Calculated properties

Ba2SrMoO6 [P2_1/c], bands: hse06, direction: fastest, kelvin: 408, field: 100, length: 50 / ensemble Monte Carlo (on r2SCAN's valleys corrected by HSE06) (remark: with couplings borrowed from higher states) / electron drift mobility in the field direction from Monte Carlo simulation at 408 K 18 cm²/Vs